Computed values

According to PBE+U, Mn2Hg2OF6 (Fd-3m) has a total magnetic moment per atom of 0.89 μ_B/atom.